Simulation summary

Q: What does r²SCAN+rVV10 give for Cs1 Ge1 Sb1 Te3 [P21/m]?
A: The cell volume is 454.9 Å³ and the number of atoms in the cell is 12.

Q: What does DFT-LDA give for ZnS [P3m1]?
A: The cell volume is 45.50 Å³ and the number of atoms in the cell is 2.

Task: estimate the HISS+SOC result for Ti2Te [P63/mmc].
Answer: cell volume 117.0 Å³ and number of formula units Z 2

Q: What does DFT (PBEsol) give for zinc-blende aluminum phosphide?
A: The cell volume is 163.8 Å³ and the number of atoms in the cell is 8.

Task: estimate the HISS result for CaOsCoC2 [I-4m2].
Answer: cell volume 129.4 Å³ and number of formula units Z 2

Q: What does vdW-DF3-opt2 give for Bi2 Ca2 O2 Pb3 [P-4m2]?
A: The cell volume is 234.3 Å³ and the number of atoms in the cell is 9.

Q: What does r2SCAN meta-GGA give for lonsdaleite germanium?
A: The cell volume is 91.28 Å³, the number of atoms in the cell is 4 and the volume per atom is 22.82 Å³.

Task: estimate the PET-OMat-S (machine-learned potential) result for LaAu2Cu2 [I4/mmm].
Answer: cell volume (Z = 2) 201.0 Å³

Task: estimate the r2SCAN meta-GGA result for NaCuUSe3 [Cmcm].
Answer: cell volume (Z = 4) 586.3 Å³

Task: estimate the r2SCAN meta-GGA result for cobalt dioxide (CoO2) [P42/mnm].
Answer: cell volume (6 atoms) 51.12 Å³ and volume per atom 8.520 Å³

Task: estimate the r2SCAN meta-GGA result for Co3 Ga2 Ge2 [R3m].
Answer: cell volume (hexagonal axes) 267.8 Å³, number of atoms in the cell 21 and volume per atom 12.75 Å³

Q: What does MACE-MPA-0 (machine-learned potential) give for Sb1 Se1 U1 [P4/nmm]?
A: The cell volume (6 atoms) is 149.6 Å³.

Q: What does r2SCAN meta-GGA give for Br6 Cl1 Rb2 Ta1 [Fd-3m]?
A: The cell volume (80 atoms) is 2940 Å³.

Task: estimate the PET-OMat-S (machine-learned potential) result for Pu1 Sn2 [Cmmm] (remark: doubtful: it relaxed to a cell whose proportions differ from the given one's by over 8%).
Answer: cell volume 157.4 Å³ and number of formula units Z 2

Q: What does r2SCAN meta-GGA give for As2 Au7 Fe2 Rb8 [I4/mmm]?
A: The cell volume (Z = 2) is 1184 Å³ and the volume per atom is 31.16 Å³.

Task: estimate the PET-OMAD-S+D3(BJ) (machine-learned potential) result for Al8Sb5As3 [R3].
Answer: cell volume (hexagonal axes) 1118 Å³ and number of formula units Z 3

Q: What does DFT-LDA give for Al1 S6 Sc1 Y2 [R3]?
A: The cell volume (hexagonal axes, Z = 3) is 622.5 Å³.

Q: What does DFT-LDA give for Pt1 S2 Se2 Sn1 [C2/m] (remark: doubtful: it relaxed to a cell whose proportions differ from the given one's by over 8%)?
A: The cell volume (Z = 4) is 488.0 Å³.

Q: What does WC give for L12 NbZn3 [Pm-3m]?
A: The cell volume (Z = 1) is 57.83 Å³.

Task: estimate the r²SCAN+rVV10 result for Pb2CdTe3 [Immm].
Answer: cell volume (12 atoms) 383.3 Å³ and volume per atom 31.94 Å³

Task: estimate the DFT (PBE) result for As1 In3 P2 [P3m1].
Answer: cell volume 164.1 Å³ and number of atoms in the cell 6

Q: What does DFT (PBEsol) give for Cd1 S1 Se1 Zn1 [Pmm2]?
A: The cell volume (4 atoms) is 93.91 Å³ and the volume per atom is 23.48 Å³.

Q: What does PET-OMat-S (machine-learned potential) give for Ge1 Ni1 Pd1 Si1 [Pm]?
A: The cell volume (8 atoms) is 114.6 Å³ and the volume per atom is 14.32 Å³.

Q: What does r2SCAN meta-GGA give for Ga3 La2 O10 Pd11 Th4 [P4mm]?
A: The cell volume is 940.2 Å³ and the number of formula units Z is 2.

Task: estimate the PET-OMat-S (machine-learned potential) result for Mo1 O16 V4 W1 [C2].
Answer: cell volume 593.0 Å³, number of formula units Z 2 and volume per atom 13.48 Å³

Task: estimate the r2SCAN meta-GGA result for Ag1 As1 Cu2 O4 [I-42m].
Answer: cell volume (16 atoms) 200.4 Å³

Q: What does PET-MAD-S 1.6 (machine-learned potential) give for Al1 Ir1 Li1 Nb1 [P-42m]?
A: The cell volume (16 atoms) is 235.0 Å³ and the volume per atom is 14.69 Å³.

Q: What does PET-MAD-S 1.6 (machine-learned potential) give for Ag2 F6 Ga1 Hg1 [C2/m]?
A: The cell volume (Z = 2) is 266.9 Å³.

Q: What does PET-OMat-S (machine-learned potential) give for NiO [R-3m]?
A: The cell volume (hexagonal axes) is 56.58 Å³ and the number of atoms in the cell is 6.

Q: What does r²SCAN+U give for Cu24 Dy4 Na3 O32 Pd1 [Cm]?
A: The cell volume is 1381 Å³ and the number of atoms in the cell is 128.

Task: estimate the r2SCAN meta-GGA result for Ge2 Ti1 W2 [P4/mbm].
Answer: cell volume 155.4 Å³ and number of formula units Z 2

Q: What does r2SCAN meta-GGA give for B2 Fe1 Mn2 Ni1 [Fmm2]?
A: The cell volume (24 atoms) is 214.8 Å³.